Calculated properties

Q: What does DFT-PBE give for Fe4TiCa [F-43m] (remark: doubtful; another spin order may be lower)?
A: The magnetic moment per formula unit is 5.31 μB.

Task: estimate the r²SCAN+U result for TiNiF6 [R-3].
Answer: magnetic moment per formula unit 0.00 μB

Q: What does DFT-r2SCAN give for MnSmB2 [Pnma] (remark: 4f moments left out)?
A: The magnetic moment per formula unit is 2.15 μB.

Task: estimate the DFT-r2SCAN result for Pt2MnGa [Fm-3m] (remark: another spin order may be lower).
Answer: magnetic moment per formula unit 4.30 μB

Task: estimate the r²SCAN+rVV10 result for Pb2ZnF6 [Cmce].
Answer: magnetic moment per formula unit 0.00 μB

Q: What does optB86b-vdW give for TiSTe [P-6m2]?
A: The magnetic moment per formula unit is 0.11 μB.

Q: What does DFT-PBE give for beta-MoB [Cmcm]?
A: The magnetic moment per formula unit is 0.00 μB.

Q: What does DFT-r2SCAN give for Al2Ni2Si3 [I4/mmm]?
A: The magnetic moment per formula unit is 0.00 μB.